With GFN1-xTB (tight binding), we obtain for Al₄As₂NP [I4̄] a min. optical phonon freq. at Γ (imag. as negative) of 83.31 cm⁻¹. Calculations on KMg4P3 [P4/mmm] with PBEsol yield a min. optical phonon freq. at Γ (imag. as negative) of 37.64 cm⁻¹, an average high-frequency dielectric constant of 6.861 and a directionally averaged long-wavelength refractive index of 2.619. Calculations on Cs2P2SO5 [Imm2] (+2% biaxial strain in the (001) plane) with PBEsol yield a min. optical phonon freq. at Γ (imag. as negative) of -57.45 cm⁻¹, an average high-frequency dielectric constant of 2.402 and a directionally averaged long-wavelength refractive index of 1.550. Calculations on CuInS₂ [P3m1] with SevenNet-0+D3(BJ) (machine-learned potential) yield a min. optical phonon freq. at Γ (imag. as negative) of 56.09 cm⁻¹. With PET-MAD-S 1.6 (machine-learned potential), we obtain for Mo₂Si₄VZr [Pmm2] a min. optical phonon freq. at Γ (imag. as negative) of 78.98 cm⁻¹. Calculations on PdRh₂Zn₃ [P4/mmm] (at 8 GPa) with r2SCAN yield a min. optical phonon freq. at Γ (imag. as negative) of 114.1 cm⁻¹. With r2SCAN, we obtain for BeS₂Zn [I4̄2d] a min. optical phonon freq. at Γ (imag. as negative) of 117.3 cm⁻¹, a directionally averaged lattice thermal conductivity κ_L at room temperature of 19.80 W/(m K), a lattice thermal conductivity perpendicular to the c axis at room temperature of 20.00 W/(m K), a lattice thermal conductivity κ_L along c at room temperature of 19.41 W/(m K) and a direction-averaged lattice contribution to the thermal conductivity at room temperature with every element isotopically pure of 20.89 W/(m K). With HSE06, we obtain for CsKO2Cl [Cm] a min. optical phonon freq. at Γ (imag. as negative) of 54.67 cm⁻¹. With r2SCAN, we obtain for GePbSn [P3m1] a min. optical phonon freq. at Γ (imag. as negative) of 13.82 cm⁻¹. Calculations on BeO [P42/mnm] (+2.4% biaxial strain in the (100) plane) with PBEsol yield a min. optical phonon freq. at Γ (imag. as negative) of 190.5 cm⁻¹, a directionally averaged lattice thermal conductivity κ_L at room temperature of 167.2 W/(m K), a lattice thermal conductivity perpendicular to the c axis at room temperature of 133.4 W/(m K), a lattice thermal conductivity κ_L along c at room temperature of 234.8 W/(m K) and a direction-averaged lattice contribution to the thermal conductivity at room temperature with every element isotopically pure of 168.6 W/(m K). In the lab, unstrained BeO (beryllia, P63mc) shows a thermal conductivity of 260 W/(m K) (298 K). In the lab, unstrained BeO (bromellite, P63mc) shows a thermal conductivity of 370 W/(m K) (in the basal plane). In the lab, unstrained BeO (wurtzite, P63mc) shows a thermal conductivity of 250 W/(m K) (ceramic). Calculations on Mg₃O₄V [P2/c] with HSE06 yield a min. optical phonon freq. at Γ (imag. as negative) of 219.8 cm⁻¹. With PET-MAD-S 1.6 (machine-learned potential), we obtain for GaKTe₂ [I4̄2d] a min. optical phonon freq. at Γ (imag. as negative) of 35.81 cm⁻¹.